[DFT (r2SCAN)] ZnGa2SnN4 (space group I-4): cell volume = 197.8 Å³, number of formula units Z = 2, volume per atom = 12.36 Å³
[r2SCAN+rVV10] GeSbSe4 (space group Cm): volume of the conventional unit cell (96 atoms) = 2720 Å³, volume per atom = 28.33 Å³
[PET-OMat-S+D3(BJ) (machine-learned potential)] HfZrS4 (space group P-1): unit cell volume = 130.0 Å³, number of atoms in the cell = 6
[r2SCAN+D3(BJ)] ZrTiMo2S8 (space group P-6m2): cell volume V = 230.7 Å³, number of formula units Z = 1
[r2SCAN+SOC] ZrO2 (space group P42/nmc): unit cell volume (Z = 2) = 67.81 Å³
[r2SCAN+rVV10] Hg9Zn11Se16S4 (space group I-4): unit-cell volume = 1951 Å³, number of atoms in the cell = 80
[DFT (r2SCAN)] SrPt4As6 (space group C2/c): volume of the unit cell (Z = 4) = 871.2 Å³
[AM05+U] Cs2SrZnBr6 (space group Fm-3m): volume of the unit cell (Z = 4) = 1390 Å³, volume per atom = 34.75 Å³
[MACE-MPA-0 (machine-learned potential)] Ga2YInAl2N6 (space group Cm): cell volume = 256.9 Å³, number of formula units Z = 2
[HSE06+D3] Ba8Sn4S15 (space group Pca21): unit cell volume (216 atoms) = 5944 Å³
[r2SCAN+SOC] NbMoAuAl5 (space group Pmm2): volume of the conventional unit cell = 124.4 Å³, number of atoms in the cell = 8
[DFT (r2SCAN)] PdRhF6 (space group R-3): unit cell volume (hexagonal axes, 24 atoms) = 293.8 Å³
[DFT (LDA)] Ge2Sb2Se5 (space group Cm): unit cell volume (18 atoms) = 450.7 Å³
[r2SCAN+U] NiAl2O4 (space group Imma): cell volume V = 264.6 Å³, number of atoms in the cell = 28
[DFT (PBEsol)] DyCoSi (space group P4/nmm): volume of the unit cell (6 atoms) = 99.95 Å³
[DFT (PBE)] ZnCdC2O6 (space group R-3): conventional cell volume (hexagonal axes) = 325.9 Å³, number of formula units Z = 3, volume per atom = 10.86 Å³